Simulation summary

formula	symmetry	system	theory	remark	charge-state transition level (1+/0) referenced to the VBM [eV]	charge-state transition level (1+/0) under the CBM [eV]
Ca4AsPO	I4mm	S on P's site	r2SCAN with HSE06 band edges	further charges may be stable	2.02	0.01
BaSr$_{3}$O$_{4}$	Cmmm	$\mathrm{La_{Sr}}$, site 2b at 0.5 0 0	r2SCAN with HSE06 band edges	-	4.16	0.01